DFT results

With rev-vdW-DF2, we obtain for Ti₂NbVSi₈ (C222) a conventional cell volume of 333.3 Å³ and a number of formula units Z of 2.
Calculations on ζ-FeZn₁₃ with r2SCAN yield a unit cell volume of 394.8 Å³, a number of atoms in the cell of 28 and a volume per atom of 14.10 Å³.
Calculations on WTi₂S₆ (P3̄1m) with PET-OMat-S (machine-learned potential) yield a unit cell volume (9 atoms) of 168.3 Å³.
Calculations on Sn₄PbGeTe₆ (C2/m) with r2SCAN yield a unit cell volume (Z = 2) of 763.6 Å³ and a volume per atom of 31.82 Å³.
Calculations on AgSbTe₂ (Cmmm) with PBEsol yield a volume of the unit cell of 213.6 Å³, a number of formula units Z of 2 and a volume per atom of 26.70 Å³.
Calculations on La₃CuGa₂ (P4/mmm) with r2SCAN yield a unit cell volume of 156.0 Å³ and a number of atoms in the cell of 6.
Calculations on LiCrV₂O₄ (P2/c) with r2SCAN+U yield a cell volume of 149.6 Å³ and a number of atoms in the cell of 16.
Calculations on La₂NiGa (P2₁/m) with r2SCAN yield a unit-cell volume of 200.1 Å³ and a number of atoms in the cell of 8.